Simulation summary

crystal & symmetry & functional & result & measured \\
\hline
caesium hydride & Cmcm, no. 63 & r2SCAN+rVV10 shifted to the HSE06 gap & n_a(589 nm) 1.85; refractive index along the b axis at 589 nm 1.86; n (E ∥ c, λ = 589 nm) 1.84 & CsH (Fm-3m): refractive index 1.28 (at 589 nm) \\
Ca₄AsNTe & Cmcm, no. 63 & r2SCAN+rVV10 shifted to the HSE06 gap & n_a(589 nm) 2.94; refractive index along the b axis at 589 nm 2.83; n (E ∥ c, λ = 589 nm) 2.93 & - \\
indium protactinium iodide (InPaI₆) & C2/m, no. 12 & r2SCAN+rVV10 shifted to the HSE06 gap & refractive index along the b axis at 589 nm 2.39; principal refractive index at 589 nm (axis inclined 12° to c) 2.88; refractive index n at 28° from [100] (λ = 589 nm) 3.12 & - \\
manganese indium bromide (MnIn₃Br₅) & I4/mcm, no. 140 & r2SCAN+U+rVV10 shifted to the HSE06 gap & real part of the refractive index at 589 nm with the electric field perpendicular to c 2.68; n (E ∥ c, λ = 589 nm) 2.42 & - \\
LaAsS₃ & Pna2₁, no. 33 & r2SCAN shifted to the HSE06 gap & n_a(589 nm) 3.30; refractive index along the b axis at 589 nm 3.21; n (E ∥ c, λ = 589 nm) 3.26 & - \\
beryllium polyphosphate & C222₁, no. 20 & r2SCAN shifted to the HSE06 gap & n_a(589 nm) 1.52; refractive index along the b axis at 589 nm 1.53; n (E ∥ c, λ = 589 nm) 1.53 & - \\
Cd4BeTe5 & I-4 & r2SCAN shifted to the HSE06 gap+SOC & real part of the refractive index at 589 nm with the electric field perpendicular to c 3.01; n (E ∥ c, λ = 589 nm) 3.02 & - \\
Sn₄Se₃S & Pm, no. 6 & r2SCAN+rVV10 shifted to the HSE06 gap & refractive index n at 7° from [100] (λ = 589 nm) 4.73; refractive index at 589 nm approximately along c* 5.50; refractive index along the b axis at 589 nm 5.50 & - \\